[r2SCAN+rVV10 with HSE06 band edges] ordered Cd0.5Zn0.5Te (P-4m2), V_Cd defect, growth conditions giving the lowest defect formation energy: formation energy at the VBM for charge state +2 = 2.03 eV, formation energy at the VBM for charge state 0 = 1.86 eV, formation energy at the VBM for charge state -1 = 1.96 eV, formation energy at the VBM for charge state -2 = 2.54 eV
[r2SCAN with HSE06 band edges] Sm2Ti2O5S2 (I4/mmm), N_S defect, growth conditions giving the lowest defect formation energy (remark: further charges may be stable): formation energy at the VBM for charge state 0 = 3.39 eV, formation energy at the VBM for charge state -1 = 3.64 eV
[r2SCAN with HSE06 band edges] AlVO4 (C2/m), O vacancy, site 4i at 0.14 0 0.01, in the growth that favours it most (remark: further charges may be stable): formation energy at the VBM for charge state +2 = -3.83 eV, formation energy at the VBM for charge state +1 = -1.38 eV
[r2SCAN with HSE06 band edges] SrSiO3 (P-1), Cl_O defect, Wyckoff position 2i (0.13, 0.6, 0.06), at the chemical potential limit that most favours the defect: formation energy at the VBM for charge state +1 = -1.88 eV, formation energy at the VBM for charge state 0 = 3.49 eV, formation energy at the VBM for charge state -1 = 7.95 eV
[r2SCAN with HSE06 band edges] Ag2GeS3 (Cc), V_S defect, 4a position (0.14, 0.08, 0.4), optimal growth conditions for forming this defect (remark: further charges may be stable): formation energy at the VBM for charge state 0 = 0.68 eV
[r2SCAN+rVV10 with HSE06 band edges] ordered Mg0.25Hg0.75Te (P-43m), Hg_Te defect, growth conditions giving the lowest defect formation energy: formation energy at the VBM for charge state +2 = 0.27 eV, formation energy at the VBM for charge state 0 = 1.33 eV, formation energy at the VBM for charge state -1 = 2.72 eV, formation energy at the VBM for charge state -2 = 3.45 eV
[r2SCAN with HSE06 band edges] chalcopyrite AgGaS2, N_S defect, growth conditions giving the lowest defect formation energy: formation energy at the VBM for charge state +2 = 3.47 eV, formation energy at the VBM for charge state +1 = 3.62 eV, formation energy at the VBM for charge state 0 = 2.81 eV, formation energy at the VBM for charge state -1 = 3.52 eV
[r2SCAN with HSE06 band edges] Cu2HgSiTe2S2 (C2), H_i defect, growth conditions giving the lowest defect formation energy: formation energy at the VBM for charge state +1 = 1.07 eV, formation energy at the VBM for charge state -1 = 2.78 eV
[r2SCAN+rVV10 with HSE06 band edges] Cu2MoSe4 (P-42m), As on Se's site, in the growth that favours it most: formation energy at the VBM for charge state +1 = 1.14 eV, formation energy at the VBM for charge state 0 = 1.28 eV, formation energy at the VBM for charge state -1 = 2.16 eV
[r2SCAN+rVV10 with HSE06 band edges] GeO (Pca21), Ge_i defect, growth conditions giving the lowest defect formation energy: formation energy at the VBM for charge state +3 = 2.18 eV, formation energy at the VBM for charge state +2 = 1.49 eV, formation energy at the VBM for charge state +1 = 2.38 eV, formation energy at the VBM for charge state 0 = 2.81 eV, formation energy at the VBM for charge state -1 = 4.60 eV, formation energy at the VBM for charge state -2 = 6.57 eV
[r2SCAN with HSE06 band edges] NaPr(SeO4)2 (P-1), F_O defect, Wyckoff position 2i (0.44, 0.41, 0.18), chemical potentials set by the decomposition products: formation energy at the VBM for charge state +1 = -1.09 eV, formation energy at the VBM for charge state 0 = 1.64 eV, formation energy at the VBM for charge state -1 = 4.54 eV
[r2SCAN with HSE06 band edges] double perovskite Ba2ScSbO6, K_Ba defect, growth conditions giving the lowest defect formation energy (remark: further charges may be stable): formation energy at the VBM for charge state +1 = 1.92 eV, formation energy at the VBM for charge state 0 = 1.32 eV, formation energy at the VBM for charge state -1 = 1.85 eV
[r2SCAN with HSE06 band edges] PbAs2O6 (P-31m), Pb vacancy, in the growth that favours it most: formation energy at the VBM for charge state -2 = 4.40 eV
[r2SCAN with HSE06 band edges] Li3NbO4 (P2/c), V_Li defect, 2f site at (0.5, 0.87, 0.25), at the chemical potential limit giving the lowest defect formation energy (remark: further charges may be stable): formation energy at the VBM for charge state +1 = 1.37 eV, formation energy at the VBM for charge state 0 = 2.03 eV, formation energy at the VBM for charge state -1 = 3.09 eV
[r2SCAN with HSE06 band edges] rutile HfO2, F_O defect, growth conditions giving the lowest defect formation energy: formation energy at the VBM for charge state +1 = -4.13 eV, formation energy at the VBM for charge state -1 = 6.37 eV
[r2SCAN with HSE06 band edges] BaY2Si2O7F2 (P-1), N on O's site, site 2i at 0.32 0.07 0.35, in the growth that favours it most: formation energy at the VBM for charge state 0 = 2.01 eV, formation energy at the VBM for charge state -1 = 4.26 eV
[r2SCAN with HSE06 band edges] MgZn3O4 (Pmn21), F on O's site, site 2a at 0 0.83 0.12, in the growth that favours it most: formation energy at the VBM for charge state +1 = -1.90 eV, formation energy at the VBM for charge state 0 = 1.25 eV
[r2SCAN with HSE06 band edges] ordered Hf0.75Zr0.25O2 (I-42m), Zr_i defect, growth conditions giving the lowest defect formation energy (remark: further charges may be stable): formation energy at the VBM for charge state +1 = -0.23 eV, formation energy at the VBM for charge state 0 = 4.22 eV
[r2SCAN with HSE06 band edges] ZnAlAsSe (R3m), In_Zn defect, growth conditions giving the lowest defect formation energy: formation energy at the VBM for charge state +1 = -0.78 eV, formation energy at the VBM for charge state -1 = 3.70 eV
[r2SCAN+rVV10 with HSE06 band edges] ordered Ga0.5Al0.5Sb (P-4m2), Mg_Al defect, growth conditions giving the lowest defect formation energy: formation energy at the VBM for charge state 0 = 0.90 eV, formation energy at the VBM for charge state -1 = 0.92 eV
[r2SCAN with HSE06 band edges] Mg3Al2Si3O12 (Ia-3d), V_Al defect, growth conditions giving the lowest defect formation energy: formation energy at the VBM for charge state +3 = 4.73 eV, formation energy at the VBM for charge state +2 = 5.25 eV, formation energy at the VBM for charge state +1 = 6.24 eV, formation energy at the VBM for charge state -1 = 9.16 eV, formation energy at the VBM for charge state -2 = 10.45 eV, formation energy at the VBM for charge state -3 = 13.07 eV
[r2SCAN+rVV10 with HSE06 band edges] Au2O(SeO3)2 (Pba2), S_O defect, Wyckoff position 2a at (0, 0, 0.69), chemical potentials set by the host's decomposition phases (remark: further charges may be stable): formation energy at the VBM for charge state +2 = 3.67 eV, formation energy at the VBM for charge state 0 = 4.80 eV
[r2SCAN+rVV10 with HSE06 band edges] Ba2CaAl2As4 (C2/m), O on As's site, site 4i at 0.47 0 0.25, in the growth that favours it most: formation energy at the VBM for charge state +1 = 0.70 eV, formation energy at the VBM for charge state 0 = 1.52 eV
[r2SCAN+rVV10 with HSE06 band edges] α-Mg3Sb2, Li_i defect, growth conditions giving the lowest defect formation energy: formation energy at the VBM for charge state +1 = 0.21 eV, formation energy at the VBM for charge state 0 = 0.83 eV
[r2SCAN with HSE06 band edges] BaSi2O5 (Pnma), Ba vacancy, in the growth that favours it most: formation energy at the VBM for charge state +2 = 4.56 eV, formation energy at the VBM for charge state -1 = 6.05 eV, formation energy at the VBM for charge state -2 = 8.56 eV
[r2SCAN with HSE06 band edges] SmOF (R-3m), Hf on Sm's site, in the growth that favours it most: formation energy at the VBM for charge state +1 = -3.94 eV
[r2SCAN+rVV10 with HSE06 band edges] Ga2TeSe2 (I41md), Se_i defect, growth conditions giving the lowest defect formation energy (remark: further charges may be stable): formation energy at the VBM for charge state +1 = 0.81 eV, formation energy at the VBM for charge state 0 = 1.04 eV, formation energy at the VBM for charge state -1 = 3.24 eV, formation energy at the VBM for charge state -2 = 5.27 eV
[r2SCAN with HSE06 band edges] rhombohedral BaTiO3, Cu_Ti defect, growth conditions giving the lowest defect formation energy (remark: further charges may be stable): formation energy at the VBM for charge state -1 = 2.60 eV, formation energy at the VBM for charge state -2 = 4.18 eV, formation energy at the VBM for charge state -3 = 6.97 eV
[r2SCAN with HSE06 band edges] SrNb4O11 (P6322), V_O defect, Wyckoff position 12i (0.06, 0.44, 0.65), at the chemical potential limit that most favours the defect (remark: further charges may be stable): formation energy at the VBM for charge state +2 = -5.43 eV, formation energy at the VBM for charge state +1 = -1.57 eV
[r2SCAN with HSE06 band edges] CdPtGeO5 (C2/c), V_Ge defect, μi fixed by the host's decomposition phases: formation energy at the VBM for charge state -4 = 7.70 eV
[r2SCAN with HSE06 band edges] Cu2HgSiS4 (Pmn21), Hg_Cu defect, growth conditions giving the lowest defect formation energy (remark: further charges may be stable): formation energy at the VBM for charge state +1 = -0.19 eV, formation energy at the VBM for charge state -1 = 2.99 eV
[r2SCAN with HSE06 band edges] SrCaNF (R3m), Li on Sr's site, in the growth that favours it most (remark: further charges may be stable): formation energy at the VBM for charge state 0 = 1.30 eV, formation energy at the VBM for charge state -1 = 2.10 eV